- TaNbTi4Mo2 in P-4m2: PBEsol volume of the conventional unit cell 129.5 Å³, number of formula units Z 1
- chalcopyrite silver indium telluride: SCAN volume of the conventional unit cell 535.5 Å³, number of atoms in the cell 16